Calculations on LaNiCuSi (space group P-6m2, No. 187) with r²SCAN (remark: doubtful) yield a c-axis ρ_e-ph at room temperature of 128.2 micro-ohm cm.